DFT results

When Ce2CmO6 (P-3m1) is calculated with r2SCAN meta-GGA, the SOC-corrected formation energy is -3.505 eV per atom and the D(E_F) with spin-orbit interaction is 0.18 per eV per atom.